- trigonal Ti5PtBa6O18 in P3m1: r2SCAN, harmonic ratio of the lowest phonon gap's upper edge to its lower (1 if there is no gap) by r2SCAN 1.01, zero-point energy by r2SCAN 59.0 meV per atom, vibrational entropy at 298 K by r2SCAN 666 J/(mol K)
- SrLaPt10 in Pmmm: r2SCAN energy above hull 0.0 meV/atom, cohesive energy 5.93 eV/atom, states at Fermi level 0.64 per eV per atom, unenhanced Sommerfeld coefficient 18.2 mJ/(mol K²), density 16.13 g/cm³, formation energy with spin-orbit coupling -0.691 eV/atom
- TiTaSi in I4/mmm: PBEsol+DMFT electronic heat capacity coefficient γ 4.080 mJ/(mol K²)
- trigonal NiRbCs2Br6 in P-3m1: r2SCAN+U+rVV10 energy above hull 115 meV/atom, states at Fermi level 0.22 per eV per atom, unenhanced Sommerfeld coefficient 5.2 mJ/(mol K²), density 3.78 g/cm³
- Y3Ag2Zn7 in R-3m: r2SCAN energy above hull 49 meV/atom, cohesive energy 2.70 eV/atom, states at Fermi level 0.53 per eV per atom, unenhanced Sommerfeld coefficient 15.1 mJ/(mol K²), density 7.07 g/cm³
- monoclinic AlGaLa in C2/m: r2SCAN energy above hull 62 meV/atom, cohesive energy 4.08 eV/atom, states at Fermi level 0.44 per eV per atom, unenhanced Sommerfeld coefficient 3.09 mJ/(mol K²), density 5.58 g/cm³
- tetragonal Cu3Si in I4/mmm: PET-MAD, harmonic, on a structure that the potential relaxed and DFT didn't ratio of the lowest phonon gap's upper edge to its lower (1 if there is no gap) by a learned potential 1, zero-point energy by a learned potential 35.7 meV per atom, vibrational entropy at 298 K by a learned potential 118.0 J/(mol K)
- tetragonal Bi2ZrSc3 in P-4m2: r2SCAN energy above hull 20 meV/atom, cohesive energy 4.33 eV/atom, states at Fermi level 0.81 per eV per atom, unenhanced Sommerfeld coefficient 11.52 mJ/(mol K²), density 7.28 g/cm³, formation energy with spin-orbit coupling -0.573 eV/atom